First-principles data

B1WC predicts that ZnCdSe2 (Pmn21) (remark: doubtful: it includes the strain energy of another functional's geometry) has an energy of mixing from ZnSe and CdSe in the P42/mnm structure of 20.43 meV/atom.